Calculated properties

rhombohedral CaSnS₃O₁₂ (R3c, rhombohedral) by r2SCANh => cell volume V (hexagonal axes, Z = 6) 1544 Å³
monoclinic Zn₃Ni₄Ge (C2/m, monoclinic) by DFT (r2SCAN) => unit cell volume 375.4 Å³, number of formula units Z 4
trigonal WTa₂S₄Te₂ (P3m1, trigonal) by rev-vdW-DF2 => unit-cell volume 195.7 Å³, number of atoms in the cell 9
rhombohedral Ag₄AsF (R3̄m, rhombohedral) by PET-MAD-S 1.6 (machine-learned potential) => unit cell volume (hexagonal axes) 311.8 Å³, number of atoms in the cell 18, volume per atom 17.32 Å³
tetragonal Ga₅IrHf (P4/mmm, tetragonal) by DFT (PBEsol) => volume of the unit cell (Z = 1) 116.8 Å³
BaSnAs (P21/m) by DFT (PBEsol) (remark: doubtful: it relaxed to a cell whose proportions differ from the given one's by over 8%) => volume of the conventional unit cell 189.3 Å³, number of atoms in the cell 6
tetragonal Cu₂ScY (P4/mmm, tetragonal) by PET-MAD-S 1.6 (machine-learned potential) => unit cell volume (4 atoms) 75.28 Å³, volume per atom 18.82 Å³
GdTaS4 (C2/c) by DFT (r2SCAN) => cell volume 528.7 Å³, number of formula units Z 4, volume per atom 22.03 Å³
Cd3Al2P4 (C2/c) by PET-OMat-S (machine-learned potential) => cell volume 814.2 Å³, number of formula units Z 4, volume per atom 22.62 Å³
rhombohedral carbon dioxide (CO₂) (R3̄c, rhombohedral) by DFT (r2SCAN) => cell volume V (hexagonal axes, 36 atoms) 312.1 Å³
rhombohedral BiSr₂Cl (R3̄m, rhombohedral) by optB88-vdW => cell volume V (hexagonal axes) 418.2 Å³, number of atoms in the cell 12
orthorhombic GaAlZn₂Y (P222₁, orthorhombic) by DFT (r2SCAN) => unit-cell volume 360.9 Å³, number of atoms in the cell 20